With optB88-vdW, we obtain for tetragonal Nb4Si3GeTe4 [I-42m, tetragonal] a volume of the conventional unit cell of 532.8 Å³, a number of atoms in the cell of 24 and a volume per atom of 22.20 Å³.
With r²SCAN, we obtain for ScPt6Ag [P4/mmm] a volume of the conventional unit cell (8 atoms) of 125.7 Å³ and a volume per atom of 15.71 Å³.
Calculations on tetragonal ScRhCuSi2 [I-4m2, tetragonal] with r²SCAN yield a volume of the conventional unit cell of 149.5 Å³, a number of formula units Z of 2 and a volume per atom of 14.95 Å³.
With r²SCAN, we obtain for rhombohedral MnBe6C2N2 [R-3m, rhombohedral] a volume of the conventional unit cell (hexagonal axes, 33 atoms) of 240.9 Å³ and a volume per atom of 7.300 Å³.